Calculated properties

When Pb₂ZnTcO₆ (I4/m) is calculated with DFT-r2SCAN (remark: doubtful: a missing or small moment may come from starting with too little spin, or none), the density of states within about 0.2 eV of the Fermi energy is 0.454 states/eV per atom.
When Hf2Co6B (Fm-3m) is calculated with DFT-r2SCAN, the B0 is 222 GPa.